Simulation summary

r2SCAN run on Zr2VMo3 [R-3m] finished: colour CIELAB (L*) = 84, colour CIELAB (a*) = -1, colour CIELAB (b*) = 3, colour CIELAB (C*) = 3
r2SCAN run on NbRh5Zn2 [I4/mmm] finished: colour CIELAB (L*) = 84, colour CIELAB (a*) = 1, colour CIELAB (b*) = 0.00, colour CIELAB (C*) = 1